Simulation summary

Calculations on Ag<sub>5</sub>ZnSb (P4/mmm) with r2SCAN meta-GGA yield a real relative permittivity (n² − k²) at 633 nm of -16 and an imaginary part of the dielectric function at 633 nm of 9.2. Calculations on MnRhPtGa (I-4m2) with r2SCAN meta-GGA yield a real relative permittivity (n² − k²) at 633 nm of 4.7 and an imaginary part of the dielectric function at 633 nm of 28.